First-principles data

We ran r2SCAN on Rh2AgSn2 (P4/mbm) and found that its shear modulus is 51.1 GPa, its Young's modulus is 138 GPa, its Poisson ratio is 0.35, its density is 10.4 g/cm³, its hydrostatic bulk modulus is 149 GPa and its universal anisotropy index is 0.21.